Computed values

crystal; symmetry; functional; total spin moment [μB per formula unit]
KRhSnBr6; P1; vdW-DF-cx; 0.00